crystal & case & theory & remark & result \\
\hline
rock-salt ScN (110) & half a layer of ScN termination above ScN, from the bulk band edges & HSE06 & - & surface electron affinity (EA) 3.14 eV \\
In2TeSe & freestanding sheet & rSCAN & doubtful & electron affinity (EA) 4.48 eV \\